r²SCAN+rVV10 predicts that Br1 Ca1 I2 K1 [P21/m, No. 11] has an abs(CQ) for Ca of 1.27 MHz, a highest ν_NQR(Ca) of 0.262 MHz, a bromine electric field gradient (Vzz) of 6.38 ×10²¹ V/m², a (Vxx − Vyy)/Vzz at the Br site of 0.24, an abs(CQ) for Br of 47.6 MHz and a highest ν_NQR(Br) of 24.0 MHz.
r²SCAN predicts that C1 Ta1 Ti2 Zn1 [P4/mmm, No. 123] has a carbon electric field gradient (Vzz) of -0.30 ×10²¹ V/m² and a (Vxx − Vyy)/Vzz at the C site of 0.00.
r²SCAN predicts that Hg1 Pt1 Ti1 [P4/nmm, No. 129] has a lowest optical-branch frequency at the BZ center (negative for an imaginary mode) of 42.08 cm-1.
GGA-PBEsol gives Fe2 Np1 Si2 [I4/mmm, No. 139] ((001) plane strained biaxially by +3%) a lowest optical-branch frequency at the BZ center (negative for an imaginary mode) of 97.71 cm-1.